Simulation summary

- alpha-gadolinium metaborate: r²SCAN Curie-Weiss temperature θ_CW 0.41 K